According to r2SCAN, Sc₂Rh₅SnGe₂ (space group P4/mbm) has a cell volume (Z = 2) of 322.2 Å³.
According to PBEsol, Cd₂AsI (space group R3̄m) has a unit-cell volume (hexagonal axes) of 312.0 Å³, a number of atoms in the cell of 12 and a volume per atom of 26.00 Å³.
At the PBEsol level, TaAgZn₂ (space group P4mm) shows a unit cell volume of 61.11 Å³ and a number of formula units Z of 1.
According to r2SCAN, PrAuAs2 (space group Cmce) has a volume of the unit cell of 707.2 Å³, a number of formula units Z of 8 and a volume per atom of 22.10 Å³.
At the r2SCAN level, Sn27O52 (space group P2/m) shows a unit cell volume of 1036 Å³ and a number of formula units Z of 1.
According to PBE, La₃Mg₃Ag₂Zn (space group P6̄2m) has a cell volume V of 236.0 Å³ and a number of atoms in the cell of 9.
According to r2SCAN+rVV10, Rb₅Li₄CuMg₂Zn₃TeS₉ (space group Imm2) has a conventional cell volume (50 atoms) of 1121 Å³ and a volume per atom of 22.42 Å³.
At the PBEsol level, BaLaAu₄ (space group I4̄m2) shows a volume of the conventional unit cell of 310.7 Å³, a number of formula units Z of 2 and a volume per atom of 25.89 Å³.
At the PBEsol level, SrMgHfZrSb4 (space group P-1) shows a cell volume V (Z = 2) of 433.4 Å³ and a volume per atom of 27.09 Å³.
According to r2SCAN, MgCu2-type ScNi₂ has a unit cell volume (Z = 8) of 321.1 Å³.
According to r2SCAN+rVV10, VFeSb (space group F4̄3m) has a unit cell volume of 196.3 Å³ and a number of atoms in the cell of 12.
At the r2SCAN level, AgCd₂(BO₃)₂ (space group P1̄) shows a unit cell volume of 130.2 Å³ and a number of formula units Z of 1.
At the PBEsol level, WCo₂Pt (space group I4̄m2) shows a volume of the unit cell of 101.0 Å³, a number of formula units Z of 2 and a volume per atom of 12.62 Å³.
At the PBE level, CdZnSe2 (space group P3m1) shows a volume of the unit cell of 427.2 Å³ and a number of atoms in the cell of 16.
At the PW91 level, AgHg3Li12 (space group Pm-3m) shows a volume of the conventional unit cell of 265.5 Å³ and a number of atoms in the cell of 16.
According to LDA, Li2SnO2 (space group P-3m1) has a cell volume V (5 atoms) of 55.63 Å³ and a volume per atom of 11.13 Å³.
At the PBE level, AgBiP₂S₆ (space group P1̄) (remark: it relaxed far from the starting structure) shows a unit cell volume (20 atoms) of 495.2 Å³ and a volume per atom of 24.76 Å³.
According to PET-OMAD-S (machine-learned potential), Si₂GeGa (space group Cm) (remark: doubtful: it relaxed to a cell whose proportions differ from the given one's by over 8%) has a unit-cell volume (Z = 2) of 145.0 Å³.
According to LAK, AgInTe2 (space group I-42d) has a cell volume V (Z = 4) of 584.3 Å³ and a volume per atom of 36.52 Å³.
At the r2SCAN level, In2GaP2Bi (space group P3m1) shows a volume of the unit cell (6 atoms) of 165.7 Å³ and a volume per atom of 27.62 Å³.
According to r2SCAN, FePb (space group P6/mmm) has a unit-cell volume of 123.6 Å³ and a number of formula units Z of 3.
At the rev-vdW-DF2 level, Ba₂Cu (space group I4/mmm) shows a conventional cell volume (6 atoms) of 238.1 Å³.
At the LDA level, BaMgAlSn₂ (space group I4̄m2) shows a unit cell volume of 269.5 Å³ and a number of formula units Z of 2.
According to r2SCAN, PtP (space group R-3m) has a volume of the conventional unit cell (hexagonal axes) of 197.7 Å³ and a number of formula units Z of 6.
According to PBEsol, Rb₂Ga₂PbSn (space group P4mm) has a cell volume V (6 atoms) of 194.9 Å³.
At the r2SCAN level, Ni2PbSb (space group P-6m2) shows a cell volume of 71.48 Å³, a number of formula units Z of 1 and a volume per atom of 17.87 Å³.
At the PET-OMat-S (machine-learned potential) level, IrPt4Ag3 (space group P3m1) shows a cell volume (Z = 1) of 129.0 Å³.
At the r2SCAN level, Ba₅CrN₅ (space group C2/m) shows a volume of the unit cell (Z = 4) of 1096 Å³.
At the PBEsol level, Mg₂HgO₃ (space group C2/m) shows a cell volume V (24 atoms) of 269.3 Å³ and a volume per atom of 11.22 Å³.
At the LDA level, InAlPSb (space group P2221) shows a volume of the conventional unit cell of 210.5 Å³ and a number of atoms in the cell of 8.
According to r2SCAN, FrDy2AlO5 (space group P2) has a cell volume of 1140 Å³, a number of formula units Z of 8 and a volume per atom of 15.83 Å³.
According to PBE, Sc₂NbCo₅B₂ (space group P4/mbm) has a unit cell volume of 236.2 Å³ and a number of formula units Z of 2.